{"compound": "SiO₂-Y₂O₃-ZrO₂ glass (molar ratio 65.9:15.6:18.5)", "method": "r2SCAN+rVV10", "remark": "a learned potential made the glass", "material density [g/cc]": 3.65}
{"compound": "Mn5C2", "space_group": "C2/c", "method": "r²SCAN", "D_calc [g/cc]": 6.85, "energy relative to competing phases [meV atom⁻¹]": 79, "cohesive energy (E_coh) [eV per atom]": 4.48, "DOS(EF) [per eV per atom]": 0.37, "lab value": "density 7.36 g/cm³ (X-ray)"}
{"compound": "MnFeSn", "space_group": "Pnma", "method": "r²SCAN", "D_calc [g/cc]": 7.83, "energy relative to competing phases [meV atom⁻¹]": 139, "cohesive energy (E_coh) [eV per atom]": 3.61, "DOS(EF) [per eV per atom]": 0.57}
{"compound": "Se₈₄As₉Si₇ glass", "method": "a learned potential", "mass density ρm [g/cc]": 3.920, "atomic density [atoms/nm³]": 31.459, "mean coordination number ⟨r⟩": 2.233}
{"compound": "Ba2Cu2RhO6", "space_group": "R-3m", "method": "r²SCAN", "D_calc [g/cc]": 6.41}
{"compound": "6H-perovskite Ba₃MgRu₂O₉", "method": "r²SCAN", "D_calc [g/cc]": 6.35, "energy relative to competing phases [meV atom⁻¹]": -78, "cohesive energy (E_coh) [eV per atom]": 5.40}
{"compound": "Ir8As23N", "space_group": "Pm", "system": "no spin", "method": "r²SCAN", "D_calc [g/cc]": 9.01, "cohesive energy (E_coh) [eV per atom]": 4.38, "DOS(EF) [per eV per atom]": 0.002}
{"compound": "ZrO₂-Lu₂O₃-La₂O₃-HfO₂ glass (molar ratio 75.7:10.7:7.7:5.9)", "method": "r2SCAN+rVV10", "remark": "a learned potential made the glass", "material density [g/cc]": 6.35}